Calculated properties

With DFT (r2SCAN), we obtain for Y₂Ba₂O₅ in Pbam a cell volume (Z = 2) of 323.3 Å³ and a volume per atom of 17.96 Å³.
Calculations on Ga₆ScTh₂ in P6/mmm with DFT (r2SCAN) yield a unit cell volume of 191.0 Å³, a number of formula units Z of 1 and a volume per atom of 21.22 Å³.
Calculations on Ga₂FeMn in Pmmm with DFT (r2SCAN) yield a volume of the conventional unit cell of 53.84 Å³ and a number of formula units Z of 1.
With DFT (r2SCAN), we obtain for Ti₆Ge in Cmcm a unit cell volume (84 atoms) of 1389 Å³.
Calculations on Au6Si in P4/mmm with DFT (r2SCAN) yield a unit cell volume (7 atoms) of 123.5 Å³.
With SevenNet-0 (machine-learned potential), we obtain for PbBaBO₃Br in P3 a cell volume of 167.4 Å³ and a number of atoms in the cell of 7.
Calculations on In₅P₂As₂Sb in R3m with HISS yield a unit-cell volume (hexagonal axes) of 838.3 Å³ and a number of atoms in the cell of 30.
With r²SCAN+U, we obtain for SrMn(SeO4)2 in R-3 a unit-cell volume (hexagonal axes) of 477.0 Å³ and a number of formula units Z of 3.
With r²SCAN+rVV10, we obtain for Zr₅P₂Te₄ in R-3m a unit cell volume (hexagonal axes) of 776.5 Å³ and a number of atoms in the cell of 33.
Calculations on alpha-Ga₂O₃ in R-3c with DFT (PBE) yield a unit cell volume (hexagonal axes, Z = 6) of 303.2 Å³.
Calculations on CaSrOTe in P4/nmm with DFT (r2SCAN) yield a cell volume V (8 atoms) of 200.2 Å³.
Calculations on Co₄NbTa in R-3m with DFT (PBEsol) yield a volume of the unit cell (hexagonal axes) of 438.5 Å³, a number of formula units Z of 6 and a volume per atom of 12.18 Å³.
With r²SCAN+rVV10, we obtain for CuLi₂IBr₂ in Cmc2₁ a cell volume V of 614.2 Å³ and a number of formula units Z of 4.
Calculations on Mo₃NbTaAl in Cmm2 with DFT (PBEsol) yield a conventional cell volume (Z = 2) of 191.8 Å³ and a volume per atom of 15.98 Å³.
With DFT (PBEsol), we obtain for tetragonal SrHfO3 in I4/mcm a unit cell volume (20 atoms) of 270.1 Å³ and a volume per atom of 13.50 Å³.
With SevenNet-0 (machine-learned potential), we obtain for AlYO₃ in R3m a volume of the unit cell (hexagonal axes) of 182.0 Å³ and a number of atoms in the cell of 15.